Computed values

formula, space group, case, functional, remark, result
vacancy-ordered double perovskite cesium hexachlorostannate, -, "+1% (001) biaxial strain, out-of-plane dimension fixed", r2SCAN, doubtful, directionally averaged hole effective mass (harmonic mean) 1.974 m_e
Zn2BeS3, "P3m1, trigonal", -, GLLB-SC, -, directionally averaged hole effective mass (harmonic mean) 0.478 m_e
YSc2InN4, I4/mmm, -, PBEsol, doubtful, directionally averaged hole effective mass (harmonic mean) 0.423 m_e
ordered Hg0.5Zn0.5Se, "P3m1, trigonal", -, r2SCAN+D3(BJ), -, directionally averaged hole effective mass (harmonic mean) 0.123 m_e
GaAlN2, P3m1, -, PBEsol, -, directionally averaged hole effective mass (harmonic mean) 0.707 m_e
Al2GaP2As, "I-4m2, tetragonal", -, PBEsol, -, directionally averaged hole effective mass (harmonic mean) 0.257 m_e; Voigt–Reuss–Hill shear modulus 45.39 GPa; E_VRH 114.7 GPa; elastic modulus C11 150.8 GPa; elastic modulus C12 31.90 GPa
Zn4S2SeTe, "R3m, rhombohedral", -, PBEsol, -, directionally averaged hole effective mass (harmonic mean) 0.240 m_e
ilmenite-type MgGeO3, R-3, -, LDA, -, directionally averaged hole effective mass (harmonic mean) 1.924 m_e